Calculated properties

Crystal, Symmetry, Method, Result
Zr4Ti4CdAg3, I4mm, r²SCAN+SOC, unit cell volume (Z = 2) 465.1 Å³
Sc4C3, "I-43d, cubic", B3LYP, unit cell volume (28 atoms) 383.0 Å³